Calculated properties

With DFT (r2SCAN), we obtain for iron thioaluminate (space group I-42m, tetragonal) a hull distance of 0.0 meV per atom, an atomization energy per atom of 4.43 eV atom⁻¹ and a density of 2.70 g/cm3.
With DFT (r2SCAN), we obtain for Ti2RhAl3 (space group P63/mmc, hexagonal) an absorptive part of the interband relative permittivity at 0.5 eV of 54, an absorptive part of the interband relative permittivity at 0.75 eV of 54, an absorptive part of the interband relative permittivity at 1 eV of 47, an absorptive part of the interband relative permittivity at 1.25 eV of 30, an absorptive part of the interband relative permittivity at 1.5 eV of 26 and an absorptive part of the interband relative permittivity at 2 eV of 23.
Calculations on InSbF6 (space group C2/m, monoclinic) with DFT (r2SCAN) yield a calculated Eg^dir (with SOC) of 3.95 eV.
Calculations on Co substituting for Mg (Co_Mg) in AgMg2InS4 (space group I-42m, tetragonal) (in the growth that favours it most) with r2SCAN with HSE06 band edges yield a defect formation energy with EF halfway between the VBM and CBM of 0.17 eV.
Calculations on IrCo2Cu2Al (space group Imm2, orthorhombic) with PET-OMat-S (machine-learned potential) yield a ΔEf of 0.01 eV atom⁻¹.
With DFT (r2SCAN), we obtain for cubic zirconium vanadate (space group Pa-3, cubic) a wavenumber of the softest optical phonon of 51 1/cm and a negative-permittivity bandwidth in the 770–1250 cm⁻¹ range of 225 1/cm.
Calculations on an ultrathin sheet of LaTlI (space group P-3m1, trigonal) (1 layer) with HSEsol yield a calculated energy gap of 0.70 eV.
With r2SCAN with HSE06 band edges, we obtain for F on S's site in perovskite CaZrS3 (space group Pnma) (site 4c at 0.46 0.25 0.63, in the growth that favours it most) an E_f(q = +1, EF = E_VBM) of -0.79 eV and an E_f(q = 0, EF = E_VBM) of 1.24 eV.
With hybrid DFT (HSE06), we obtain for NaBeP (space group P-6m2) a calculated energy gap of 1.30 eV.
Calculations on the (01-18) facet of CaNi3GeO8 (space group R-3m, rhombohedral) with DFT (r2SCAN) yield a specific surface energy of 0.85 J/m2.
Calculations on EuC2O2N2 (space group R3c) with DFT (r2SCAN) yield a single-crystal elastic constant C11 of 136 GPa, a single-crystal elastic constant C12 of 87.8 GPa, a single-crystal elastic constant C13 of 26.5 GPa, a single-crystal elastic constant C33 of 67.5 GPa, a single-crystal elastic constant C44 of 5.1 GPa and a single-crystal elastic constant C14 of -7.6 GPa.
Calculations on YSbTe (space group P4/nmm, tetragonal) with r2SCAN+rVV10 yield a mean atoms-in-molecules (AIM) charge on Y of 1.78 e, a mean atoms-in-molecules (AIM) charge on Sb of -0.56 e and a mean atoms-in-molecules (AIM) charge on Te of -1.22 e.
Calculations on C16H12O2S (space group P-1, triclinic) with r2SCAN+rVV10 shifted to the HSE06 gap yield a refractive index (589 nm, nearly ⊥ bc plane) of 1.75, a refractive index at 35° from [001] at a wavelength of 589 nm of 1.94 and a refractive index at 589 nm for light polarized at 32° to b of 2.15.
Calculations on Zr4InSi (space group P4/mcc, tetragonal) with DFT (r2SCAN) yield a N(EF) of 0.81 per eV per atom.
With DFT (r2SCAN), we obtain for BaAuAl2 (space group Cmcm, orthorhombic) a magnitude of CQ(Al) of 6.85 MHz and a maximum aluminum nuclear quadrupole resonance (NQR) frequency of 2.05 MHz.
Calculations on Li2AgVCl6 (space group R3, rhombohedral) with r2SCAN with spin–orbit coupling yield a magnetic anisotropy energy density of -0.087 MJ/m³, a magneto-crystalline anisotropy energy E_MCA of -0.11 meV per magnetic atom and a magnetic polarization J (spin only) of 0.11 T.
With r2SCAN with HSE06 band edges, we obtain for a Sc-site vacancy (V_Sc) in scandium(III) selenide (space group C2/m, monoclinic) (site 2d at 0 0.5 0.5) a (+/-) level relative to the valence band maximum of 0.19 eV, a (+/-) level's depth below the conduction band minimum of 1.21 eV, a (-/3-) level relative to the valence band maximum of 0.27 eV and a (-/3-) level's depth below the conduction band minimum of 1.13 eV.
Calculations on CsCoCl3·2H2O (space group Pcca, orthorhombic) with r2SCAN+U yield a V/N of 16.6 Å³ per atom.
With r2SCAN+rVV10 with HSE06 band edges, we obtain for the Mg3NF3(100) (Pm-3m)/MoTe2(0001) (P63/mmc) interface a VBO (Mg3NF3 relative to MoTe2) of -1.20 eV and a CBO (Mg3NF3 relative to MoTe2) of 3.07 eV.
Calculations on Fe2VO5 (space group Cc) with r2SCAN+U yield a modulus of rigidity of 88 GPa and a modulus of elasticity of 230 GPa.
Calculations on TaPt2Ag (space group I4/mmm, tetragonal) with hybrid DFT (HSE06) yield an elastic constant C13 of 197.4 GPa, an elastic constant C33 of 383.5 GPa, an elastic constant C44 of 122.9 GPa, a Voigt-Reuss-Hill Poisson ratio ν_VRH of 0.333, a longitudinal sound speed in the polycrystalline material of 4.530 km/s and a S-wave velocity of the polycrystalline material of 2.265 km/s.
With DFT (PBEsol), we obtain for TaMn2B4 (space group Immm, orthorhombic) a current-weighted average electron MFP ⟨ℓ⟩ at room temperature of 14 nm and a spin polarisation of the current towards the majority spin of 40 %.
With r2SCAN+rVV10, we obtain for CsRaPSe4 (space group P21/m, monoclinic) a mean atoms-in-molecules (AIM) charge on Cs of 0.82 e, a mean atoms-in-molecules (AIM) charge on Ra of 1.50 e, a mean atoms-in-molecules (AIM) charge on P of 0.54 e and a mean atoms-in-molecules (AIM) charge on Se of -0.72 e.
Calculations on BaAgGa2Al (space group I-4m2, tetragonal) with DFT (r2SCAN) yield a Ga 4p orbital occupancy per atom of 2.6, an EF-referenced center of mass of the occupied Ga 4p partial DOS of -2.36 eV, an Al 3p orbital occupancy per atom of 2.3 and an EF-referenced center of mass of the occupied Al 3p partial DOS of -3.13 eV.
With DFT (r2SCAN), we obtain for La3Si4 (space group Immm) a modulus of rigidity of 49 GPa and a modulus of elasticity of 121 GPa.
Calculations on a neutral In-site vacancy (V_In) in AgMg2InSe4 (space group I-42m, tetragonal) (In-rich) with r2SCAN+rVV10 yield an E_f of 4.58 eV.
With MS2, we obtain for C15 LuRh2 (space group Fd-3m) a total magnetic moment per atom of 0.00 μ_B/atom.
With r2SCAN+rVV10 shifted to the HSE06 gap, we obtain for NH4(HF)3F (space group R3c, rhombohedral) a RI (long-wavelength limit) of 1.35, an ion-clamped dielectric constant of 1.81, a n at 589 nm of 1.35, a long-wavelength birefringence of 0.039, a Δn(589 nm) of 0.039 and an Abbe number (νd) of 130.
Calculations on Fe3O2(O2)3 (space group R-3m, rhombohedral) with DFT (r2SCAN) yield a ΔEf of -0.86 eV atom⁻¹.
With r2SCAN with spin–orbit coupling, we obtain for YCrTeO6 (space group P-31c, trigonal) a magnetic anisotropy energy density of 0.082 MJ/m³ and a magneto-crystalline anisotropy energy E_MCA of 0.057 meV per magnetic atom.
Calculations on NaCmTiO4 (space group P4/nmm, tetragonal) with DFT (r2SCAN) yield a V/N of 12.8 Å³ per atom.
Calculations on K4BeP2 (space group R-3m, rhombohedral) (at 300 K) with r2SCAN+rVV10 yield a median mean free path of heat-carrying phonons of 14 nm, a v_median of heat-carrying phonons of 2.2 km/s and a median relaxation time of heat-carrying phonons of 5.9 ps.